monoclinic HfMoSe4 (space group C2/m, #12) was studied in rVV10 (remark: another spin order may be lower), where its total spin moment equals 0.89 μB/formula unit.

Within r2SCAN+U+rVV10, KMgVCl6 (space group C2/c) is found to have a magnetic moment of 2.00 μB per formula unit.

Within HSE06, La$_2$FeRhO$_6$ (space group R-3) (remark: other calculations of this phase find no net moment) is found to have a magnetic moment of 5.0 μB/formula unit.

Within r2SCAN, Fe$_2$MnAl (space group I4mm) is found to have a net moment of 0.00 μB per formula unit.

Fe$_2$N (space group P-31m) was studied in LDA, where its net magnetic moment per formula unit equals 2.30 μB.

Within HSE06, Lu$_3$Zn$_3$Ge$_2$SbO$_{14}$ (space group P321) is found to have a magnetic moment of 0.00 μB per formula unit.

Within r2SCAN, NaCl-type NpSb is found to have a net moment per formula unit of 3.97 μB.

AgCd$_8$Sb$_{15}$ (space group C2) was studied in r2SCAN+rVV10, where its net magnetic moment per formula unit equals 0.00 μB.

La$_8$InAl$_7$O$_{24}$ (space group Pm-3m) was studied in HSE06, where its total magnetic moment per formula unit equals 0.00 μB.

ZrTiSn (space group I4/mmm) was studied in GAM (remark: doubtful), where its magnetic moment equals 0.00 μB/formula unit.

Within r2SCAN, Mg3ReN4 (space group Pmn21) is found to have a net magnetic moment per formula unit of 1.00 μB.

Within HSE06, Heusler Mn$_2$VGa is found to have a total spin moment of 5.09 μB/formula unit.